formula, symmetry, method, result
hexagonal La₃ZrP₅, "P6₃/mcm, #193", r²SCAN, mean Bader basin volume V_Bader of La 20.7 Å3; mean Bader basin volume V_Bader of Zr 13.1 Å3; mean Bader basin volume V_Bader of P 25.4 Å3
monoclinic Pd₂IrTe₆, "C2/m, #12", r2SCAN+rVV10, mean Bader basin volume V_Bader of Pd 18.0 Å3; mean Bader basin volume V_Bader of Ir 20.2 Å3; mean Bader basin volume V_Bader of Te 30.8 Å3